Computed values

With r²SCAN+rVV10, we obtain for YBiI6 in C2 a volume of the unit cell (Z = 2) of 687.7 Å³ and a volume per atom of 42.98 Å³.

With BEEF-vdW, we obtain for TiPdIn in P6̄2m a volume of the unit cell (9 atoms) of 161.8 Å³.

Calculations on LaY₅C₃Se₃ in Cm with PET-OMat-S (machine-learned potential) yield a volume of the conventional unit cell (24 atoms) of 503.5 Å³ and a volume per atom of 20.98 Å³.

With PBEsol, we obtain for BiAlO3 in P4mm a unit-cell volume (5 atoms) of 58.38 Å³.